Formula; Space group; Functional; Result
TaNb; Cmme, orthorhombic; AM05; "unit cell volume 140.0 Å³; number of formula units Z 4"
TaMo2; Fmmm, orthorhombic; PET-OMat-S (machine-learned potential); "unit cell volume 198.3 Å³; number of atoms in the cell 12; volume per atom 16.53 Å³"
PbBr2; P4_2/mnm, tetragonal; DFT-PBEsol; "cell volume 224.2 Å³; number of formula units Z 2; volume per atom 37.36 Å³"
LuNi; Cmcm, orthorhombic; DFT-r2SCAN; "volume of the unit cell 147.3 Å³; number of formula units Z 4; volume per atom 18.41 Å³"
NaNbS2; P6_3/mmc, hexagonal; DFT-PBEsol; "volume of the unit cell 139.9 Å³; number of atoms in the cell 8; volume per atom 17.48 Å³"
La2MgGeO6; P2_1/c, monoclinic; DFT-HSE06; volume of the unit cell (20 atoms) 234.4 Å³
NiTeO4; P2_1/c, monoclinic; DFT-r2SCAN; cell volume V (12 atoms) 131.3 Å³
MgIrO4; P2_1/c, monoclinic; DFT-r2SCAN; "cell volume 129.8 Å³; number of atoms in the cell 12"
ZnGa2GeN4; I-42m, tetragonal; DFT-PBEsol; cell volume (Z = 2) 181.3 Å³
L12 Pd3Sn; -; DFT (LDA); "volume of the conventional unit cell 61.10 Å³; number of atoms in the cell 4"
rock-salt ScS; -; TM; cell volume V (8 atoms) 140.3 Å³
MgHg3SeTe3; R3m, rhombohedral; PET-OMAD-S (machine-learned potential); "conventional cell volume (hexagonal axes) 788.1 Å³; number of formula units Z 3; volume per atom 32.84 Å³"
SrGa2H2; P-3m1, trigonal; DFT-PBEsol; "volume of the conventional unit cell (5 atoms) 75.22 Å³; volume per atom 15.04 Å³"
Cs8Sn7PoI8O48; C2, monoclinic; r2SCANh; "cell volume 2676 Å³; number of atoms in the cell 144"
EuCo2Ge2; I4/mmm, tetragonal; DFT-r2SCAN; "conventional cell volume 164.7 Å³; number of atoms in the cell 10"
TlCl; Fm-3m; PET-OMat-S (machine-learned potential); "unit cell volume 277.6 Å³; number of formula units Z 4"
hcp Ag; P6_3/mmc, hexagonal; DFT-PBEsol; "conventional cell volume 33.37 Å³; number of atoms in the cell 2"
Ni3Ti-type HfPd3; -; RPBE; volume of the conventional unit cell (16 atoms) 265.1 Å³
CdNi2O4; I41/amd; DFT-PBEsol; "volume of the unit cell (28 atoms) 301.6 Å³; volume per atom 10.77 Å³"
LiICl2; P6_3/mmc, hexagonal; PET-OMat-S (machine-learned potential); "volume of the unit cell 224.3 Å³; number of atoms in the cell 8"
BiGaZrO5; P21/c; r2SCAN+rVV10; cell volume V (Z = 4) 405.8 Å³
MoRuAl4; Cmmm, orthorhombic; DFT-PBE; "unit-cell volume 177.1 Å³; number of formula units Z 2; volume per atom 14.76 Å³"
ordered GaTe0.5Se0.5; R-3m, rhombohedral; PET-OMat-S (machine-learned potential); "volume of the unit cell (hexagonal axes) 285.0 Å³; number of atoms in the cell 12; volume per atom 23.75 Å³"
cubic perovskite RbNiF3; -; DFT-PBE; "volume of the unit cell 70.19 Å³; number of formula units Z 1"